Calculations on BaFe2Nb2O9 (Fmm2, orthorhombic) with r2SCAN+U yield a Ba 5p electron count per atom (filled states) of 5.9, a band center ε_5p − E_VBM of occupied Ba states of -9.86 eV, a Fe 3d electron count per atom (filled states) of 5.7, a band center ε_3d − E_VBM of occupied Fe states of -6.19 eV, a Nb 4d electron count per atom (filled states) of 2.5 and a band center ε_4d − E_VBM of occupied Nb states of -3.81 eV.
Calculations on Ho2RuB6 (Pbam) with DFT (r2SCAN) yield an average interband contribution to Im(ε) in the 800–2500 nm range of 12.
With r2SCAN+rVV10, we obtain for CdSb (Pbca) a shear modulus of elasticity of 21.9 GPa, a Young modulus of 57.2 GPa, a Poisson's ratio σ of 0.31, a ρ of 6.74 g/cm^3, a hydrostatic bulk modulus of 49.3 GPa and an elastic anisotropy (universal index) of 0.31. As measured, CdSb (Pbca) has a density of 6.91 g/cm³ (orthorhombic).
With DFT (r2SCAN), we obtain for Zn3WN4 (Pmn21) an electron effective mass along the a axis of 1.0 mₑ, an electron mass parallel to the b-axis of 1.2 mₑ and an electron effective mass along the c axis of 1.5 mₑ.
With hybrid DFT (HSE06), we obtain for Zr on Hf's site next to interstitial F in monoclinic HfO2 (P21/c) (remark: the host may rearrange around Zr_Hf–F_i(0); Zr_Hf–F_i can rearrange into a lower defect) a net spin magnetic moment ms at defect charge 0 of 1 μ_B.
With DFT (r2SCAN), we obtain for Na migration by the interstitial mechanism in BN (zinc-blende, charge +1) (remark: this method missed its lab check) a ΔEm for three-dimensional migration of 1.76 eV.
Calculations on C4H12N6NiS2 (P21/c, monoclinic) with r2SCAN+rVV10 yield an energy above the convex hull of 178 meV atom⁻¹, an energy of cohesion of 4.07 eV atom⁻¹ and a ρ of 1.94 g/cm^3.
Calculations on the Zr0.6La0.4O1.8–Si3Ge interface with dielectric-dependent PBE0 (remark: a learned potential made the glass; this method failed its lab check) yield a calculated forbidden gap width of the dielectric of 5.531 eV.
With DFT (r2SCAN), we obtain for ordered Ga0.2Al0.8P (Imm2, orthorhombic) (remark: signs depend on the cell's orientation) a purely electronic Pockels coefficient r13 of -1.40 pm/V, a purely electronic Pockels coefficient r51 of -1.40 pm/V, a purely electronic Pockels coefficient r42 of 1.35 pm/V, a purely electronic Pockels coefficient r23 of 1.35 pm/V and a purely electronic Pockels coefficient r33 of -0.03 pm/V.
Calculations on YPd5Sn2 (Immm, orthorhombic) with DFT (r2SCAN) yield an average Bader volume of Y of 14.5 Å^3, an average Bader volume of Pd of 19.5 Å^3 and an average Bader volume of Sn of 19.6 Å^3.
With DFT (r2SCAN), we obtain for Rb2Sb4O11 (C2/m) a second-order elastic constant C11 of 142 GPa, a second-order elastic constant C12 of 47.5 GPa, a second-order elastic constant C13 of 54.8 GPa, a second-order elastic constant C22 of 172 GPa, a second-order elastic constant C23 of 43.8 GPa and a second-order elastic constant C33 of 169 GPa.
With HISS+SOC, we obtain for LiScPdSn (F-43m) (remark: doubtful) a me* of 0.56 mₑ.